| Formula | Symmetry | Case | Theory | Remark | Seebeck coefficient at 900 K and a carrier concentration of 1e+18 cm⁻³ [μV K⁻¹] | Seebeck coefficient at 900 K and a carrier concentration of 1e+19 cm⁻³ [μV K⁻¹] | Seebeck coefficient at 900 K and a carrier concentration of 1e+20 cm⁻³ [μV K⁻¹] | Seebeck coefficient at 900 K and a carrier concentration of 1e+21 cm⁻³ [μV K⁻¹] |
|---|---|---|---|---|---|---|---|---|
| W<sub>2</sub>AgYO<sub>8</sub> | C2/m | holes in the valence band | r2SCAN+SOC | - | 776 | 578 | 379 | 179 |
| Zn<sub>2</sub>GeSiP<sub>4</sub> | I-4 | electron carriers | HSE06+SOC | - | -641 | -444 | -257 | -119 |
| ZrHf<sub>2</sub>Mg<sub>3</sub>N<sub>6</sub> | C2/m | electron carriers | HSE06+SOC | - | -632 | -434 | -242 | -85 |
| cesium lithium scandium chloride Cs2LiScCl6 | #166 | electrons | r2SCAN+SOC | The electrons are so heavy that they may hop rather than move in bands, which the calculation assumes | -812 | -614 | -415 | -214 |
| YBa<sub>4</sub>SbO<sub>8</sub> | Cmmm | electron carriers | HSE06+SOC | - | -568 | -371 | -187 | -68 |
| BaRh2B2 | I4/mmm | holes | r2SCAN+SOC | The undoped crystal's own electrons and holes change the coefficient by 10 μV/K or more up to 10²¹ per cm³ at 300 K, up to 10²¹ at 600 K and up to 10²¹ at 900 K, and the second set's often at heavier doping and lower temperature too. Those values hang on the overlap, and on giving electrons and holes the same relaxation time. r2SCAN can close a real gap | 16 | 16 | 17 | 22 |
| BaSn2 | P-3m1 | holes | r2SCAN+SOC | The undoped crystal's own electrons and holes change the coefficient by 10 μV/K or more up to 10¹⁹ per cm³ at 300 K, up to 10²⁰ at 600 K and up to 10²⁰ at 900 K, and the second set's often at heavier doping and lower temperature too. Those values, of which some even have their sign reversed, hang on the overlap, and on giving electrons and holes the same relaxation time. r2SCAN can close a real gap. HSE06 gives these bands no gap | -10 | -2 | 53 | 53 |
| ZrSrGe<sub>2</sub>O<sub>7</sub> | C2 | holes in the valence band | r2SCAN+SOC | - | 828 | 630 | 432 | 236 |
| HgP<sub>2</sub> | P6<sub>3</sub>/mmc | electron carriers | r2SCAN+SOC | The undoped crystal's own electrons and holes change the coefficient by 10 μV/K or more up to 10¹⁹ per cm³ at 600 K and up to 10¹⁹ at 900 K, and the second set's often at heavier doping and lower temperature too. Those values hang on the gap, and on giving electrons and holes the same relaxation time. r2SCAN usually makes a gap too narrow. HSE06 gives these bands a gap of 0.27 eV | -102 | -227 | -272 | -112 |
| CuAu-ordered GaAlAs2 | P-4m2 | electrons | HSE06+SOC | - | -567 | -374 | -212 | -105 |
| DyCl3 | Cmcm | holes | r2SCAN+SOC | - | 730 | 532 | 336 | 157 |
| UPbO<sub>4</sub> | Pbcm | holes in the valence band | HSE06+SOC | - | 624 | 426 | 233 | 73 |